Calculated properties

[r2SCAN] Ag5Au4Al2 in P2/m, monoclinic: density of states at the Fermi level with spin-orbit coupling = 0.26 per eV per atom
[r2SCAN] Ca2MgPt2Sn3 in Cm, monoclinic: density of states at the Fermi level with spin-orbit coupling = 0.37 per eV per atom
[r2SCAN] Hf5NiSn3 in P6_3/mcm, hexagonal: density of states at the Fermi level with spin-orbit coupling = 0.79 per eV per atom
[r2SCAN] BaAu2In in R-3m, rhombohedral: density of states at the Fermi level with spin-orbit coupling = 0.48 per eV per atom